Simulation summary

When intermetallic Li2PdAl [F-43m] is calculated with r2SCAN, the average partial charge on lithium by Bader partitioning is 0.84 e, the average partial charge on palladium by Bader partitioning is -2.50 e and the average partial charge on aluminum by Bader partitioning is 0.83 e.

When intermetallic Ir5ZnAl4 [P4/mmm] is calculated with r2SCAN, the average partial charge on iridium by Bader partitioning is -1.96 e, the average partial charge on zinc by Bader partitioning is 0.61 e and the average partial charge on aluminum by Bader partitioning is 2.29 e.

We ran r2SCAN on intermetallic Ba2AgIn3 [Cm] and found that its average partial charge on barium by Bader partitioning is 1.19 e, its average partial charge on silver by Bader partitioning is -0.72 e and its average partial charge on indium by Bader partitioning is -0.56 e.

We ran r2SCAN+U on bismuth cobalt palladium oxide (Bi2CoPd3O8) [P-1] and found that its average partial charge on bismuth by Bader partitioning is 1.93 e, its average partial charge on cobalt by Bader partitioning is 1.50 e, its average partial charge on palladium by Bader partitioning is 0.97 e and its average partial charge on oxygen by Bader partitioning is -1.03 e.

When intermetallic ScRh4CuIn2 [P4/mmm] is calculated with r2SCAN, the average partial charge on scandium by Bader partitioning is 1.60 e, the average partial charge on rhodium by Bader partitioning is -0.73 e, the average partial charge on copper by Bader partitioning is 0.16 e and the average partial charge on indium by Bader partitioning is 0.57 e.

We ran r2SCAN+rVV10 on ScInTe3 [Cmc21] and found that its average partial charge on scandium by Bader partitioning is 1.71 e, its average partial charge on indium by Bader partitioning is 0.80 e and its average partial charge on tellurium by Bader partitioning is -0.83 e.

When Tl4OTe [P21/m] is calculated with r2SCAN+rVV10, the average partial charge on thallium by Bader partitioning is 0.48 e, the average partial charge on oxygen by Bader partitioning is -1.17 e and the average partial charge on tellurium by Bader partitioning is -0.75 e.

We ran r2SCAN on intermetallic Mg2Cu7Al12 [P-6] and found that its average partial charge on magnesium by Bader partitioning is 1.59 e, its average partial charge on copper by Bader partitioning is -2.46 e and its average partial charge on aluminum by Bader partitioning is 1.17 e.

When Ba2AuGa2 [C2/c] is calculated with r2SCAN, the average partial charge on barium by Bader partitioning is 1.14 e, the average partial charge on gold by Bader partitioning is -1.32 e and the average partial charge on gallium by Bader partitioning is -0.48 e.

When intermetallic Ca8Al [I4/mmm] is calculated with r2SCAN, the average partial charge on calcium by Bader partitioning is 0.37 e and the average partial charge on aluminum by Bader partitioning is -2.93 e.

We ran r2SCAN+rVV10 on AgAuF5 [C2/c] and found that its average partial charge on silver by Bader partitioning is 1.30 e, its average partial charge on gold by Bader partitioning is 1.56 e and its average partial charge on fluorine by Bader partitioning is -0.57 e.

We ran r2SCAN on yttrium indium oxide (Y4In2O) [P21/m] and found that its average partial charge on yttrium by Bader partitioning is 1.53 e, its average partial charge on indium by Bader partitioning is -2.31 e and its average partial charge on oxygen by Bader partitioning is -1.49 e.

When lithium copper oxide (Li4Cu3O6) [Cm] is calculated with r2SCAN, the average partial charge on lithium by Bader partitioning is 0.89 e, the average partial charge on copper by Bader partitioning is 1.20 e and the average partial charge on oxygen by Bader partitioning is -1.19 e.

When intermetallic HfCoNiCu [Pmmm] is calculated with r2SCAN, the average partial charge on hafnium by Bader partitioning is 1.54 e, the average partial charge on cobalt by Bader partitioning is -0.59 e, the average partial charge on nickel by Bader partitioning is -0.58 e and the average partial charge on copper by Bader partitioning is -0.37 e.

When intermetallic MgMoRu2 [Fm-3m] is calculated with r2SCAN, the average partial charge on magnesium by Bader partitioning is 1.59 e, the average partial charge on molybdenum by Bader partitioning is 0.62 e and the average partial charge on ruthenium by Bader partitioning is -1.11 e.

We ran r2SCAN+rVV10 on Sb(SO4)F3 [P212121] and found that its average partial charge on antimony by Bader partitioning is 3.32 e, its average partial charge on sulfur by Bader partitioning is 4.05 e, its average partial charge on oxygen by Bader partitioning is -1.34 e and its average partial charge on fluorine by Bader partitioning is -0.67 e.